formula & symmetry & functional & result \\
\hline
Ag$_3$AsSe$_4$ & Pmn2$_1$ & DFT-r2SCAN & conventional cell volume 405.0 Å³; number of formula units Z 2 \\
InCuPdHf & F-43m & r²SCAN+D3(BJ)-ATM+SOC & conventional cell volume (16 atoms) 266.4 Å³ \\
Tl$_3$SbAs$_2$Te$_6$ & C2/m & SOGGA & conventional cell volume (24 atoms) 714.6 Å³ \\
AgNiCo$_{10}$ & P3m1 & PET-OMat-S (machine-learned potential) & conventional cell volume 137.6 Å³; number of formula units Z 1 \\